Crystal; Symmetry; Case; Method; Result
CaMgP2O7; P-1; -; r2SCAN; bulk modulus B0 78 GPa
PtTe4V; #164; -; PBEsol; net magnetization 0.27 μ_B/atom
GaHfScZn; #99; -; r2SCAN; "interband part of Im ε(ω) at a photon energy of 3 eV 14; interband part of Im ε(ω) at a photon energy of 5 eV 6.2"
Au6In2Y; #12; -; r2SCAN; "colour parameter L* 86; colour parameter a* 1; CIELAB yellow-blue coordinate b* 5; chroma (C*ab) 5"
CdInP2Rb; #12; -; HSE06; "theoretical min. direct gap 1.22 eV; theoretical band gap including spin-orbit coupling 1.19 eV"
SrMg2Al; Cmcm; -; r2SCAN; "interband part of Im ε(ω) at a photon energy of 0.5 eV 34; interband part of Im ε(ω) at a photon energy of 0.75 eV 18; interband part of Im ε(ω) at a photon energy of 1 eV 18; interband part of Im ε(ω) at a photon energy of 1.25 eV 37; interband part of Im ε(ω) at a photon energy of 1.5 eV 40; interband part of Im ε(ω) at a photon energy of 2 eV 26"
Br4InRbZn; #11; -; r2SCAN+rVV10; "principal EFG component Vzz at the Rb site -2.72 ×10²¹ V/m²; EFG asymmetry parameter η at the Rb site 0.39; absolute value of the nuclear quadrupole coupling constant of rubidium 8.78 MHz; Rb NQR frequency ν_NQR (highest line) 4.50 MHz; principal EFG component Vzz at the Zn site -1.06 ×10²¹ V/m²; EFG asymmetry parameter η at the Zn site 0.99"
Ni2O4Pd; #65; -; r2SCAN+U; "maximal altermagnetic spin-splitting energy 0.57 eV; average altermagnetic (AM) splitting of opposite-spin bands 0.094 eV; energy by which the lowest altermagnetic ordering is favored over its best non-AM competitor 0.6 meV per magnetic atom"
IrN3Sr3; #176; -; r2SCAN; "average Sr Bader charge 1.40 e; average Ir Bader charge 0.37 e; average N Bader charge -1.51 e"
Pt3W; #194; Nb replacing W, substituted fraction x = 1/6; MS1; density of electronic states g(E) within roughly 0.4 eV on either side of the Fermi level 0.544 states/eV per atom
Al3Mo2; #164; without spin polarization; r2SCAN; E_f -0.02 eV per atom
GeHf2S4Se2; #8; under uniaxial strain of -0.5% in the [010] direction; HSE06+D3(BJ); "theoretical direct band gap 1.203 eV; elastic strain energy 0.233 meV per atom; longitudinal stress in uniaxial tension (+) or compression (−) -0.696 GPa"